AgMg2Nb2O8 (P-1)
functional: r²SCAN shifted to the HSE06 gap
calculated absorption onset energy minus bandgap: 0.04 eV
direct-transition absorption onset at α = 10 × 10⁴ cm⁻¹: 2.25 eV
direct absorption coefficient at 589 nm: 0.00 per μm
limiting efficiency of a 0.5-micrometre-thick solar cell based on the direct absorption spectrum: 17.9 %

Br8Na3Tl3Zn (R-3m, #166)
functional: r²SCAN+rVV10
mean net atomic charge of Na from Bader analysis: 0.87 e
mean net atomic charge of Tl from Bader analysis: 0.67 e
mean net atomic charge of Zn from Bader analysis: 1.10 e
mean net atomic charge of Br from Bader analysis: -0.72 e

AlBaSi (P63/mmc, #194)
functional: r²SCAN
bulk elastic modulus: 52 GPa

AlCoSi (P21/m, #11), under 9 GPa pressure
functional: r²SCAN
a: 4.482 Å
b: 3.780 Å
c: 4.755 Å
volumetric mass density: 4.966 g/cc
avg. NN distance rNN: 2.269 Å
minimum first-shell coordination distance d_min of Si: 2.221 Å

zinc-blende cadmium(II) sulfide (F-43m, #216), uniaxial strain ∥ [111]: +2.4%, transverse dimensions constant
functional: PET-OMat-S (machine-learned potential)
strain energy per atom: 4.115 meV atom⁻¹
applied uniaxial stress (σ > 0 for tension): 2.055 GPa

ordered Sc2Cd0.5Zn0.5Cu (R-3m, #166)
functional: r²SCAN
volume: 18.6 Å3/atom

ZnSnTeO6 (P-31c)
functional: r²SCAN
n(Zn 3d) per atom summed over filled states: 10
band center ε_3d − E_VBM of occupied Zn states: -4.03 eV
n(Sn 5s) per atom summed over filled states: 0.6
band center ε_5s − E_VBM of occupied Sn states: -6.37 eV
n(Sn 5p) per atom summed over filled states: 0.9
band center ε_5p − E_VBM of occupied Sn states: -3.88 eV

1T-platinum disulphide, electrons in the conduction band
functional: HSE06 + spin-orbit coupling
thermoelectric power (TEP) at 600 K with doping of 1e+18 per cubic centimetre: -689 μV K⁻¹
thermoelectric power (TEP) at 600 K with doping of 1e+19 per cubic centimetre: -492 μV K⁻¹
thermoelectric power (TEP) at 600 K with doping of 1e+20 per cubic centimetre: -304 μV K⁻¹
thermoelectric power (TEP) at 600 K with doping of 1e+21 per cubic centimetre: -155 μV K⁻¹